First-principles data

- Ba₂Ag₇ (Cmcm, #63): r2SCAN+rVV10 unit cell volume 827.6 Å³, number of formula units Z 4, volume per atom 22.99 Å³
- Mn₂GeSe₅ (P1̄, #2): HSE06+D3 unit cell volume 352.5 Å³, number of formula units Z 2
- RbKSe₃ (Cmc2₁, #36): PBEsol conventional cell volume (Z = 4) 613.5 Å³, volume per atom 30.67 Å³
- O3-NaTiO₂: PBEsol cell volume (hexagonal axes, Z = 3) 124.1 Å³
- MoNbN₂ (P4/mmm, #123): PBEsol cell volume (Z = 1) 40.61 Å³, volume per atom 10.15 Å³
- IrAl₅ (R3̄c, #167): PET-OMat-S (machine-learned potential) cell volume V (hexagonal axes, 36 atoms) 547.4 Å³
- Ca₃Pt₂Sn₇ (Cmmm, #65): r2SCAN unit cell volume 614.9 Å³, number of atoms in the cell 24, volume per atom 25.62 Å³
- ScAlN₂ (I4₁/amd, #141): PBEsol unit-cell volume 158.1 Å³, number of formula units Z 4
- orthorhombic neodymium chromite: r2SCAN+U conventional cell volume 231.0 Å³, number of atoms in the cell 20, volume per atom 11.55 Å³
- rock-salt sodium fluoride (Fm3̄m, #225): r2SCAN conventional cell volume (Z = 4) 96.20 Å³
- Fe₂Co₆PdPtNi₆ (I4̄2m, #121): PBEsol unit cell volume 355.2 Å³, number of formula units Z 2
- RhCuAl2 (Fm-3m): PBEsol cell volume V (Z = 4) 209.1 Å³
- RhHfO₂(BO₃) (P2₁/c, #14): r2SCAN unit cell volume (32 atoms) 321.0 Å³
- Rb₂KFeF₅ (P4̄2₁m, #113): PBEsol unit cell volume (36 atoms) 646.9 Å³
- Sr₇Pd₈AuF₄₈ (P1̄, #2): r2SCAN unit cell volume (64 atoms) 944.6 Å³
- V2NAs (P63/mmc): MS-PBEl unit cell volume 93.15 Å³, number of atoms in the cell 8